Computed values

When tetragonal VZn$_{3}$ (P4/mmm) is calculated with r²SCAN, the field gradient Vzz (V) is -0.64 ×10²¹ V/m², the field gradient's asymmetry (V) is 0.00, the quadrupole coupling size (V) is 0.799 MHz and the highest NQR line (V) is 0.171 MHz.

When 1L-In2Se3-tet/1L-TeO$_{2}$ is calculated with r²SCAN+rVV10, the binding energy is 13.11 meV/Å², the spacing is 3.156 Å and the interface dipole is 0.024 eV.

We ran optB86b-vdW on monoclinic F$_{4}$Ga$_{9}$IO$_{20}$Sb$_{2}$ (C2/m) and found that its energy of formation is -1.78 eV/atom.

We ran r²SCAN on monoclinic HNdO$_{11}$S$_{3}$ (P2$_{1}$/c) and found that its hole mass (at 6° from c) is 7.7 m_e, its hole mass (along b) is 11 m_e and its hole mass (at 6° from the normal to the bc plane) is 19 m_e.

We ran r²SCAN on AlB2-type HfB2 (P6/mmm) and found that its rms displacement along one axis at 298 K (Hf) is 0.042 Å and its rms displacement along one axis at 298 K (B) is 0.057 Å.

We ran r²SCAN shifted to the HSE06 gap on triclinic CuO$_{7}$P$_{2}$Zn (P$\bar{1}$) and found that its onset of direct absorption at 1 per μm is 4.23 eV, its calculated onset above band gap is 0.06 eV, its onset of direct absorption at 10 per μm is 4.35 eV, its direct absorption at 589 nm is 0.00 per μm and its efficiency of an ideal solar cell 0.5 μm thick by direct absorption is 0.0 %.

When Ca5(PO4)3Cl (P63/m) is calculated with r²SCAN, the mean electron mass is 0.55 m_e.

We ran r²SCAN + spin-orbit coupling on Ca2Pd3Ge (R-3m) (remark: The undoped crystal's own electrons and holes change the coefficient by 10 μV/K or more up to 10²¹ per cm³ at 300 K, up to 10²¹ at 600 K and up to 10²¹ at 900 K, and the second set's often at heavier doping and lower temperature too. Those values, of which some even have their sign reversed, hang on the overlap, and on giving electrons and holes the same relaxation time) and found that its undoped conductivity over relaxation time (a, 300 K) is 250 ×10¹⁸ per Ω m s, its undoped conductivity over relaxation time (a, 600 K) is 250 ×10¹⁸ per Ω m s, its undoped conductivity over relaxation time (a, 900 K) is 250 ×10¹⁸ per Ω m s, its undoped conductivity over relaxation time (c, 300 K) is 560 ×10¹⁸ per Ω m s, its undoped conductivity over relaxation time (c, 600 K) is 560 ×10¹⁸ per Ω m s and its undoped conductivity over relaxation time (c, 900 K) is 560 ×10¹⁸ per Ω m s.

We ran r²SCAN on tetragonal MnNbSi (P4/nmm) and found that its quadrupole coupling size (Mn) is 21.8 MHz, its highest NQR line (Mn) is 6.53 MHz, its field gradient Vzz (Si) is -0.86 ×10²¹ V/m² and its field gradient's asymmetry (Si) is 0.00.

When hexagonal AlC$_{2}$SeTi$_{4}$ (P$\bar{6}$m2) is calculated with r²SCAN, the field gradient Vzz (Al) is -4.77 ×10²¹ V/m², the field gradient's asymmetry (Al) is 0.00, the quadrupole coupling size (Al) is 16.9 MHz, the highest NQR line (Al) is 5.07 MHz, the field gradient Vzz (C) is 0.28 ×10²¹ V/m² and the field gradient's asymmetry (C) is 0.00.

When cubic LiPuRhRu (F$\bar{4}$3m) is calculated with r²SCAN, the states at the Fermi level is 0.86 per eV per atom.

We ran r²SCAN+rVV10 on the rhombohedral Sr$_{2}$NI(0001)/monoclinic LaNbO$_{4}$(22$\bar{1}$) interface and found that its work of separation is 0.31 J/m², its shortest distance across is 3.35 Å and its interface dipole is -0.53 eV.

When the (11$\bar{2}$0) facet of rhombohedral NaSSeY (R3m) (6.0 Å thick film) is calculated with HSE, the mean distance to the nearest neighbour is 2.710 Å, the distance between the film's outermost nuclei is 4.335 Å and the shortest distance between two atoms is 2.578 Å.

We ran r²SCAN on orthorhombic AsFO$_{4}$Sn (Pnma) and found that its field gradient Vzz (F) is 14.4 ×10²¹ V/m² and its field gradient's asymmetry (F) is 0.21.

When orthorhombic Ga$_{6}$HfTi$_{5}$ (Immm) is calculated with r²SCAN, the resistivity times mean free path along worst axis is 12.8 ×10⁻¹⁶ Ω m².

We ran r²SCAN on cubic Bi$_{12}$O$_{20}$Y (I23) and found that its field gradient Vzz (Y) is 0.00 ×10²¹ V/m², its field gradient Vzz (Bi) is -66.3 ×10²¹ V/m², its field gradient's asymmetry (Bi) is 0.21, its quadrupole coupling size (Bi) is 676 MHz and its highest NQR line (Bi) is 112 MHz.